{"formula": "C13H13Cl3CuN4O2", "sg": "P-1, #2", "xc": "r²SCAN+rVV10", "energy above the hull (EAH) [meV/atom]": 175, "atomization energy per atom [eV per atom]": 4.86, "ρ [g cm⁻³]": 1.89}
{"formula": "Br10IrNd6", "sg": "P-1, #2", "xc": "r²SCAN+rVV10", "remark": "4f levels left out", "energy above the hull (EAH) [meV/atom]": 2, "ρ [g cm⁻³]": 5.39, "net non-4f magnetic moment [μB per formula unit]": 1, "formation energy per atom including spin-orbit coupling [eV per atom]": -1.871}
{"formula": "LiCuNiF6", "sg": "P42nm", "xc": "r²SCAN+U", "energy above the hull (EAH) [meV/atom]": 0.0, "ρ [g cm⁻³]": 4.31}
{"formula": "AuBiOSe", "sg": "P21, #4", "xc": "r2SCAN", "energy above the hull (EAH) [meV/atom]": 78, "atomization energy per atom [eV per atom]": 3.38, "ρ [g cm⁻³]": 9.20, "formation energy per atom including spin-orbit coupling [eV per atom]": -0.498}
{"formula": "C6H6Li2O6", "sg": "C2/m, #12", "xc": "r²SCAN+rVV10", "energy above the hull (EAH) [meV/atom]": 170, "atomization energy per atom [eV per atom]": 4.96, "ρ [g cm⁻³]": 1.79}
{"formula": "AcBa2KS4", "sg": "P2/m, #10", "xc": "r²SCAN+rVV10", "energy above the hull (EAH) [meV/atom]": 42, "atomization energy per atom [eV per atom]": 4.97, "ρ [g cm⁻³]": 4.45, "formation energy per atom including spin-orbit coupling [eV per atom]": -2.277}
{"formula": "C6H4Cl2CuN2S", "sg": "P21/m, #11", "xc": "r²SCAN+rVV10", "energy above the hull (EAH) [meV/atom]": 264, "atomization energy per atom [eV per atom]": 4.79, "ρ [g cm⁻³]": 2.29}
{"formula": "AgBaSe3Y", "sg": "Cmcm, #63", "xc": "r²SCAN+rVV10", "energy above the hull (EAH) [meV/atom]": 0.0, "atomization energy per atom [eV per atom]": 4.79, "ρ [g cm⁻³]": 5.92}